Simulation summary

ThSiS [I4/mmm, no. 139] / r²SCAN+SOC (remark: The undoped crystal's own electrons and holes change the coefficient by 10 μV/K or more up to 10²¹ per cm³ at 300 K, up to 10²¹ at 600 K and up to 10²¹ at 900 K, and the second set's often at heavier doping and lower temperature too. Those values hang on the overlap, and on giving electrons and holes the same relaxation time. r2SCAN can close a real gap. HSE06 gives these bands no gap) / intrinsic carrier density at room temperature: 3.9e+20 per cm³ / intrinsic carrier density at 600 K: 4.7e+20 per cm³ / intrinsic carrier density at 900 K: 5.9e+20 per cm³
AuAsTe [Pca21, no. 29] / HSE06+SOC / intrinsic carrier density at 600 K: 5.6e+16 per cm³ / intrinsic carrier density at 900 K: 1.3e+18 per cm³
Cd3Te2Se [Cc, no. 9] / r²SCAN+SOC (remark: The undoped crystal's own electrons and holes change the coefficient by 10 μV/K or more up to 10¹⁸ per cm³ at 900 K, and the second set's often at heavier doping and lower temperature too. Those values hang on the gap, and on giving electrons and holes the same relaxation time. r2SCAN usually makes a gap too narrow. HSE06 gives these bands a gap of 1.23 eV) / intrinsic carrier density at 600 K: 2.1e+15 per cm³ / intrinsic carrier density at 900 K: 7.7e+16 per cm³
C8HCsN4O2 [P-1, no. 2] / r²SCAN+SOC / intrinsic carrier density at 900 K: 2.1e+16 per cm³